Simulation summary

Calculations on anti-ThCr2Si2-type La2BiO2 with r²SCAN+rVV10 yield a magnetic moment per atom of 0.00 μ_B/atom.
Calculations on rhombohedral Eu2PI(11-20) (R-3m) (slab thickness = 8.5 Å) with HISS yield a magnetic moment per atom of 3.50 μ_B/atom.
Calculations on Nd3HgHf3SbO14 (P3121) with r2SCAN meta-GGA (remark: 4f moments left out) yield a magnetic moment per atom of 0.00 μ_B/atom.
Calculations on Ce5Cr2S12 (C2/m) with r2SCAN meta-GGA yield a magnetic moment per atom of 0.42 μ_B/atom.
Calculations on monoclinic Li2HgAl2S5 (C2) with r2SCAN meta-GGA yield a magnetic moment per atom of 0.00 μ_B/atom.
Calculations on cubic Mn2PdTe4 (Fd-3m) with r²SCAN+rVV10 yield a magnetic moment per atom of 0.93 μ_B/atom.
With r²SCAN+rVV10, we obtain for tetragonal Ga4AlN5 (I-4m2) a magnetic moment per atom of 0.00 μ_B/atom.
Calculations on SrNi (P63/mmc) (on the lattice of BaNi) with HSE06 hybrid DFT yield a magnetic moment per atom of 0.24 μ_B/atom.
With DFT (PBEsol), we obtain for GdNbO4 (C2/c) (+2% biaxial strain in the (001) plane) a magnetic moment per atom of 1.17 μ_B/atom.
Calculations on Cs4HgGa12Sb6P4 (I-43m) with r2SCAN meta-GGA yield a magnetic moment per atom of 0.00 μ_B/atom.
With r²SCAN+U, we obtain for cubic Fr2LiPuI6 (Fm-3m) a magnetic moment per atom of 0.50 μ_B/atom.
With r2SCAN meta-GGA, we obtain for NaPdUSe3 (Cmcm) a magnetic moment per atom of 0.00 μ_B/atom.
Calculations on YCo6Ga6 (Immm) with r2SCAN meta-GGA yield a magnetic moment per atom of 0.00 μ_B/atom.
Calculations on orthorhombic Ru2Co2Ni3 (Cmmm) (at the lattice parameters of Fe2Co2Ni3) with r2SCAN meta-GGA yield a magnetic moment per atom of 0.96 μ_B/atom.
Calculations on LaNdRh4Pt6 (Immm) with DFT (PBEsol) yield a magnetic moment per atom of 0.24 μ_B/atom.
With r2SCAN meta-GGA, we obtain for ScTiPt2 (Pmma) a magnetic moment per atom of 0.00 μ_B/atom.
With r²SCAN+rVV10, we obtain for orthorhombic SbTe5 (C222_1) a magnetic moment per atom of 0.00 μ_B/atom.
With r²SCAN+U, we obtain for K3Ni2Cl7 (I4/mmm) a magnetic moment per atom of 0.00 μ_B/atom.
Calculations on TiPtSi (F-43m) with DFT (PBEsol) yield a magnetic moment per atom of 0.00 μ_B/atom.
With r2SCAN meta-GGA, we obtain for MnPd2 (Pnma) a magnetic moment per atom of 0.00 μ_B/atom.
With DFT (PBEsol), we obtain for trigonal PbCdAl2Hf9N6 (P3m1) a magnetic moment per atom of 0.00 μ_B/atom.
With r2SCAN meta-GGA, we obtain for monoclinic NaGd4H3Br8 (Pm) a magnetic moment per atom of 0.00 μ_B/atom.
Calculations on LaRu4P12 (Im-3) with rev-vdW-DF2 yield a magnetic moment per atom of 0.00 μ_B/atom.
Calculations on monoclinic KLiPu2Cl8 (P2/m) with r²SCAN+rVV10 yield a magnetic moment per atom of 0.00 μ_B/atom.
With r2SCAN meta-GGA, we obtain for La2Fe3B5 (C2) a magnetic moment per atom of 0.00 μ_B/atom.
With r2SCAN meta-GGA, we obtain for trigonal IrO2 (P-3m1) (remark: the magnetic order is undecided) a magnetic moment per atom of 0.14 μ_B/atom.
With r2SCAN meta-GGA, we obtain for hexagonal Mn4CuAlC2 (P-6m2) a magnetic moment per atom of 0.00 μ_B/atom.
Calculations on Eu6NpO12 (R-3) with r2SCAN meta-GGA yield a magnetic moment per atom of 1.95 μ_B/atom.
With r²SCAN+rVV10, we obtain for hexagonal TaNb3Te8 (P-6m2) (remark: the magnetic order is undecided) a magnetic moment per atom of 0.13 μ_B/atom.
Calculations on tetragonal MoNi4Pd3 (I4/mmm) with r2SCAN meta-GGA yield a magnetic moment per atom of 0.00 μ_B/atom.
Calculations on tetragonal CeNiGe3 (I4mm) with DFT-LDA yield a magnetic moment per atom of 0.12 μ_B/atom.
With r²SCAN+rVV10, we obtain for tetragonal YAsO (P4/nmm) a magnetic moment per atom of 0.00 μ_B/atom.